DFT results

[DFT-r2SCAN] Hf3NbAl8 (space group R3m, #160): partial DOS of Hf 5d states at EF per eV and Hf atom = 0.83, partial DOS of Nb 4d states at EF per eV and Nb atom = 1.17, partial DOS of Al 3p states at EF per eV and Al atom = 0.11
[DFT-r2SCAN] BaAu4Al8Si (space group P4mm, #99): mean imaginary part of the interband dielectric function from 800 to 2500 nm = 40